crystal & symmetry & system & functional & remark & result & measured \\
\hline
Ag$_2$RuSc$_3$ & P4/mmm, tetragonal & - & PBEsol+DMFT & - & largest lasting moment of a d shell in the paramagnet 0.000 μB; largest instantaneous moment of a d shell 1.433 μB; mass enhancement of the quasiparticles 1.010 & - \\
cation-ordered rock-salt NbLi$_3$O$_4$ & - & O-site vacancy, 24g (0.12, 0.12, 0.64) & HSE06 & further charges may be stable & zero phonon line (hole capture at charge +1) 3.54 eV; relaxation energy (hole capture at charge +1) 1.25 eV; mean phonon energy (hole capture at charge +1) 68 meV; lower bound on the Huang Rhys factor (hole capture at charge +1) 18.4; classical barrier to nonradiative capture (hole capture at charge +1) 1.05 eV; emission peak if radiative (hole capture at charge +1) 2.30 eV & - \\
Ta$_4$La$_6$Sr$_5$O$_{24}$ & C2/c, monoclinic & - & r2SCAN & - & mean Bader basin volume (Sr) 16.1 Å³; mean Bader basin volume (La) 18.2 Å³; mean Bader basin volume (Ta) 9.0 Å³; mean Bader basin volume (O) 14.0 Å³ & - \\
angelellite (Fe$_4$O$_{11}$As$_2$) & - & - & r²SCAN + spin-orbit coupling & - & magnetic anisotropy constant 0.23 MJ/m³ & - \\
P-3m1 SnS2(0001) on R-3m Ge4As2Te7(0001) & - & - & r²SCAN+rVV10 with HSE06 band edges & - & valence offset (film less substrate) -2.22 eV & - \\
CaTi2Al20 & Fd-3m & - & r2SCAN & - & nearest neighbours (Ti–Al) 2.59 Å; nearest neighbours (Al–Al) 2.71 Å; nearest neighbours (Ca–Al) 3.16 Å & - \\
β-(In0.25Ga0.75)2O3/β-AlIn0.5Ga0.5O3 heterojunction on β-(In0.25Ga0.75)2O3(010) & - & - & a dielectric-dependent hybrid + spin-orbit coupling & - & electron barrier from the first layer into the second 0.544 eV; calculated first layer's gap 4.40 eV; calculated second layer's gap 5.00 eV & - \\
GaFe$_6$Ge & P4/mmm, tetragonal & - & r2SCAN & - & elastic constant (C11) 201 GPa; elastic constant (C12) 137 GPa; elastic constant (C13) 141 GPa; elastic constant (C33) 204 GPa; elastic constant (C44) 115 GPa; elastic constant (C66) 113 GPa & - \\
FeCu$_2$SiSe$_4$ & I$\bar{4}$2m, tetragonal & - & r2SCAN & - & gap slope with pressure -6.3 meV/GPa; calculated gap slope with log volume 0.45 eV; calculated least direct gap slope with log volume 0.83 eV; log moment slope with log volume 0.14; hydrostatic bulk modulus 71.5 GPa & - \\
NbLiO$_3$ & R$\bar{3}$c, rhombohedral & constrained to the LiUO$_3$ lattice & SevenNet-l3i5 (machine-learned potential) & - & shear modulus (Hill average) 71.67 GPa; Young's modulus (Hill average) 154.8 GPa; elastic constant C11 125.0 GPa; elastic constant C12 -5.14 GPa; elastic constant C13 38.06 GPa; elastic constant C33 198.4 GPa & unstrained NbLiO3 (R3c): shear modulus = 68 GPa, Young's modulus = 170 GPa \\
Co$_2$RuFeY$_4$ & Pm, monoclinic & under biaxial strain of +1.5% in the (010) plane & MGGAC & - & density of states within about 0.2 eV of the Fermi level 0.858 states/eV per atom; spin polarisation near the Fermi level -35.40 %; largest spin moment on one atom 2.362 μB & - \\
NbYBa$_2$O$_6$ & Fm$\bar{3}$m, cubic & - & r2SCAN & - & formation energy -3.40 eV/atom & - \\
Ba3Ti2O7 & Fmm2 & at 7.5 GPa & B1WC & - & calculated band gap 3.27 eV & - \\
Ba2RhO4 & I4/mmm & - & r2SCAN & - & magnetisation 0.12 T; spin polarisation at Fermi level -85 % & - \\
bilayer with HfNCl on top of GaGeTe & - & - & r²SCAN+rVV10 & - & binding energy 12.40 meV/Å²; spacing 3.606 Å; interface dipole -0.093 eV & - \\
titanite-type CaSi2O5 & C2/c & (110) surface, ending in O over CaSi, from the bulk band edges & HSE06 & - & surface ionization energy 8.73 eV & - \\
Ni5Cu2Al & I4/mmm & - & r2SCAN & - & states at the Fermi level 0.56 per eV per atom & - \\
InZr$_2$P$_3$O$_{12}$ & R$\bar{3}$c, rhombohedral & - & r2SCAN & - & volume 14.9 Å³/atom & - \\
Sn$_3$Co$_4$LaSb$_9$ & R3, rhombohedral & - & HSE06 & - & calculated band gap 0.42 eV & - \\
ZrLa$_2$N$_2$S$_2$ & I4/mmm, tetragonal & - & r2SCAN & - & bulk over shear modulus 1.72; longitudinal sound speed 6.06 km/s; transverse sound speed 3.47 km/s; mean sound speed 3.85 km/s; Debye temperature 428 K; minimum lattice thermal conductivity 1.0 W/(m K) & - \\
M-LiTa$_3$O$_8$ (010)/tetragonal Sr$_4$As$_2$O (001) & - & - & r²SCAN+rVV10 & - & work of separation 1.45 J/m²; shortest distance across 2.43 Å; interface dipole 1.66 eV & - \\
tetragonal CuAlS$_2$ (101)/trigonal BaMg$_2$Bi$_2$ (10$\bar{1}$1) & - & - & r²SCAN+rVV10 & - & work of separation 0.662 J/m²; shortest distance across 2.54 Å; interface dipole 0.836 eV & - \\
Ba4SnAs4 & P42/nmc & 119Sn Mössbauer spectrum & r²SCAN+rVV10 & - & isomer shift against CaSnO3 or SnO2 (Sn) 1.73 mm/s; quadrupole splitting (Sn) -0.01 mm/s; field gradient Vzz (Sn) 0.101 ×10²¹ V/m²; field gradient's asymmetry (Sn) 0.00 & - \\
VTlCl$_4$ & I4$_1$/amd, tetragonal & - & HSE06 & - & calculated least direct gap 3.29 eV; calculated band gap with spin-orbit coupling 3.16 eV & - \\
VTi$_3$Se$_6$ & R$\bar{3}$, rhombohedral & - & r2SCAN & - & elastic constant (C15) 4.3 GPa & - \\
Ag$_3$KCs$_2$As$_2$ & R$\bar{3}$m, rhombohedral & - & r²SCAN+rVV10 & - & electrons per atom (filled shells, As 4s) 1.8; band centre from the valence band top (filled shells, As 4s) -9.66 eV; electrons per atom (filled shells, As 4p) 4.4; band centre from the valence band top (filled shells, As 4p) -1.15 eV & - \\
Ag$_4$SiO$_4$ & P4$_2$/n, tetragonal & P at the Si position, reservoirs: phases into which the host would decompose & r²SCAN with HSE06 band edges & further charges may be stable & formation energy with Fermi level at valence band top (charge +1) -0.38 eV; formation energy with Fermi level at valence band top (charge 0) 1.33 eV; formation energy with Fermi level at valence band top (charge -1) 3.36 eV & - \\
AgCoY$_3$ & P$\bar{1}$, triclinic & - & r2SCAN & - & elastic constant (C24) 4.5 GPa; elastic constant (C25) -2.4 GPa; elastic constant (C26) -1.4 GPa; elastic constant (C34) -3.7 GPa; elastic constant (C35) 1.2 GPa; elastic constant (C36) -2.7 GPa & - \\
Pd$_5$Ca$_4$As$_5$ & Cmcm, orthorhombic & - & r2SCAN & - & formation energy -0.98 eV/atom & - \\
tetradymite (Bi$_2$Te$_2$S) & R$\bar{3}$m, rhombohedral & - & r²SCAN+rVV10 & - & exfoliation energy 18.4 meV/Å² & - \\
CoTi$_4$P & I422, tetragonal & - & HISS & - & volume 14.2 Å³/atom & - \\
Cu2InRuO6 & C2/c & - & r²SCAN+U & - & energy above hull 115 meV/atom; density 6.14 g/cm³ & - \\